{"compound": "Ca2AlSbO6", "space_group": "No. 14", "method": "r²SCAN shifted to the HSE06 gap", "refractive index at 22° from [001] at a wavelength of 589 nm": 1.88, "refractive index n along [010] at λ = 589 nm": 1.88, "real part of the refractive index at 589 nm with the electric field 13° off the a axis": 1.89}
{"compound": "TiSnS3", "space_group": "Pnma", "method": "r²SCAN+rVV10 shifted to the HSE06 gap", "refractive index at 589 nm for light polarized along a": 4.15, "refractive index n along [010] at λ = 589 nm": 4.22, "c-axis refractive index at 589 nm": 3.92}